First-principles data

Formula & Space group & Theory & Remark & Total spin moment per formula unit [μB] \\
\hline
CuRuCo4Ni4 & P2/m & GGA-PBEsol & another spin order may be lower & 9.05 \\